DFT results

1. Ge$_2$Si (#141): r2SCAN atomic volume 21.9 Å³/atom
2. Pd$_3$BeH (#123): r2SCAN atomic volume 10.9 Å³/atom